We ran r2SCAN+rVV10 on Y3SbAs2 (P-3m1) and found that its total spin moment is 0.00 μB/formula unit.
We ran GGA-PBEsol on ZrOsBe (Pnma) and found that its magnetic moment is 0.00 μB per formula unit.
When hexagonal ZnNiU (P$\bar{6}$2m) is calculated with r²SCAN, the total magnetic moment is 0.00 μB/formula unit.
We ran r2SCAN+rVV10 on CsSi (P-43n) and found that its magnetic moment is 0.00 μB per formula unit.
We ran r²SCAN on monoclinic Ca$_{5}$Ba$_{3}$LiNaB$_{6}$N$_{12}$ (Cm) and found that its total magnetic moment is 0.00 μB/formula unit.
We ran r²SCAN on Cu3NbTe2S2 (Cmm2) and found that its net moment per formula unit is 0.00 μB.
When rhombohedral AlInCo$_{4}$Fe$_{2}$ (R$\bar{3}$m) is calculated with GGA-PBE (remark: another spin order may be lower), the total magnetic moment is 10.05 μB/formula unit.
When tetragonal BeCo$_{2}$ (I4/mcm) is calculated with GGA-PBE, the total magnetization per formula unit is 2.60 μ_B.